DFT results

crystal & symmetry & method & remark & result \\
\hline
hexagonal Ge2Sb2Te5 & P-3m1 & r²SCAN + SOC & The undoped crystal's own electrons and holes change the coefficient by 10 μV/K or more up to 10¹⁹ per cm³ at 300 K, up to 10²⁰ at 600 K and up to 10²⁰ at 900 K, and the second set's often at heavier doping and lower temperature too. Those values, of which some even have their sign reversed, hang on the gap, and on giving electrons and holes the same relaxation time. r2SCAN usually makes a gap too narrow. HSE06 gives these bands a gap of 0.09 eV & intrinsic thermopower at 300 K 62 uV/K; intrinsic thermopower at 600 K 18 uV/K; intrinsic thermopower at 900 K -5 uV/K \\
YIrGe2 & Immm & HSE06 + SOC & - & intrinsic a-axis thermopower at 300 K -1 uV/K; intrinsic a-axis thermopower at 600 K -1 uV/K; intrinsic a-axis thermopower at 900 K 0 uV/K; Seebeck coefficient along b at zero doping and T = 300 K -15 uV/K; Seebeck coefficient along b at zero doping and T = 600 K -37 uV/K; Seebeck coefficient along b at zero doping and T = 900 K -46 uV/K \\
Hg₃BeS₄ (mercury beryllium sulfide) & I4̄2m & r²SCAN + SOC & The undoped crystal's own electrons and holes change the coefficient by 10 μV/K or more up to 10¹⁸ per cm³ at 900 K, and the second set's often at heavier doping and lower temperature too. Those values hang on the gap, and on giving electrons and holes the same relaxation time. r2SCAN usually makes a gap too narrow. HSE06 gives these bands a gap of 1.38 eV & intrinsic a-axis thermopower at 600 K -495 uV/K; intrinsic a-axis thermopower at 900 K -322 uV/K; intrinsic Seebeck coefficient along the c axis at 600 K -419 uV/K; intrinsic Seebeck coefficient along the c axis at 900 K -268 uV/K \\
CaCuP & P63/mmc & HSE06 + SOC & - & intrinsic thermopower at 300 K 348 uV/K; intrinsic thermopower at 600 K 177 uV/K; intrinsic thermopower at 900 K 123 uV/K \\
Bi2Te2Se & P21/m & r²SCAN + SOC & The undoped crystal's own electrons and holes change the coefficient by 10 μV/K or more up to 10¹⁹ per cm³ at 300 K, up to 10²⁰ at 600 K and up to 10²¹ at 900 K, and the second set's often at heavier doping and lower temperature too. Those values, of which some even have their sign reversed, hang on the gap, and on giving electrons and holes the same relaxation time. r2SCAN usually makes a gap too narrow. HSE06 gives these bands a gap of 0.17 eV & intrinsic thermopower at 300 K -115 uV/K; intrinsic thermopower at 600 K -135 uV/K; intrinsic thermopower at 900 K -129 uV/K \\
BaCaGe & Pnma & HSE06 + SOC & - & intrinsic a-axis thermopower at 600 K -66 uV/K; Seebeck coefficient along b at zero doping and T = 600 K -390 uV/K; Seebeck coefficient along b at zero doping and T = 900 K -280 uV/K; intrinsic Seebeck coefficient along the c axis at 600 K -509 uV/K; intrinsic Seebeck coefficient along the c axis at 900 K -345 uV/K \\
BaAg₂GeSe₂S₂ & C2 & HSE06 + SOC & - & intrinsic thermopower at 600 K -155 uV/K; intrinsic thermopower at 900 K -92 uV/K \\
stannite Cu₂CdSiTe₄ & I4̄2m & HSE06 + SOC & - & intrinsic a-axis thermopower at 600 K -344 uV/K; intrinsic a-axis thermopower at 900 K -243 uV/K; intrinsic Seebeck coefficient along the c axis at 600 K -133 uV/K; intrinsic Seebeck coefficient along the c axis at 900 K -76 uV/K \\
BiSb3S6 & P21/m & r²SCAN + SOC & The undoped crystal's own electrons and holes change the coefficient by 10 μV/K or more up to 10¹⁹ per cm³ at 900 K, and the second set's often at heavier doping and lower temperature too. Those values hang on the gap, and on giving electrons and holes the same relaxation time. r2SCAN usually makes a gap too narrow. HSE06 gives these bands a gap of 1.24 eV & intrinsic thermopower at 600 K -465 uV/K; intrinsic thermopower at 900 K -286 uV/K \\
Ca₃Ge₂P₄ & P2₁/c & r²SCAN + SOC & The undoped crystal's own electrons and holes change the coefficient by 10 μV/K or more up to 10¹⁸ per cm³ at 900 K, and the second set's often at heavier doping and lower temperature too. Those values hang on the gap, and on giving electrons and holes the same relaxation time. r2SCAN usually makes a gap too narrow. HSE06 gives these bands a gap of 1.37 eV & intrinsic thermopower at 600 K -132 uV/K; intrinsic thermopower at 900 K -163 uV/K \\
Zr2Pt2AlSb & I-42d & r²SCAN + SOC & The undoped crystal's own electrons and holes change the coefficient by 10 μV/K or more up to 10¹⁸ per cm³ at 900 K, and the second set's often at heavier doping and lower temperature too. Those values hang on the gap, and on giving electrons and holes the same relaxation time. HSE06 gives these bands a gap of 1.33 eV & intrinsic a-axis thermopower at 600 K -219 uV/K; intrinsic a-axis thermopower at 900 K -258 uV/K; intrinsic Seebeck coefficient along the c axis at 600 K -448 uV/K; intrinsic Seebeck coefficient along the c axis at 900 K -360 uV/K \\
ZrGeTe & P4/nmm & r²SCAN + SOC & The undoped crystal's own electrons and holes change the coefficient by 10 μV/K or more up to 10²¹ per cm³ at 300 K, up to 10²¹ at 600 K and up to 10²¹ at 900 K, and the second set's often at heavier doping and lower temperature too. Those values, of which some even have their sign reversed, hang on the overlap, and on giving electrons and holes the same relaxation time. r2SCAN can close a real gap. HSE06 gives these bands no gap & intrinsic Seebeck coefficient along the c axis at 300 K -15 uV/K; intrinsic Seebeck coefficient along the c axis at 600 K -25 uV/K; intrinsic Seebeck coefficient along the c axis at 900 K -28 uV/K \\